Computed values

r2SCAN predicts that Co2NBr [#156] (remark: another spin order may be lower) has a magnetic moment per formula unit of 4.01 μB.
PBEsol gives BaMnAs [#129] (remark: other calculations of this phase find no net moment) a magnetic moment per formula unit of 1.82 μB.
r2SCAN+D4 gives HfTiSe2S4 [#6] a magnetic moment per formula unit of 0.00 μB.
r2SCAN predicts that cubic spinel CuRh2O4 has a magnetic moment per formula unit of 1.00 μB.
r2SCAN predicts that BaCr2As2 [#139] has a magnetic moment per formula unit of 0.00 μB.
HSE12s gives TiCu3 [#221] a magnetic moment per formula unit of 2.43 μB.
r2SCAN gives uranium monosilicide [#62] (remark: other calculations of this phase find no net moment) a magnetic moment per formula unit of 2.02 μB.
r2SCAN predicts that Mn2Cu [#70] has a magnetic moment per formula unit of 0.00 μB.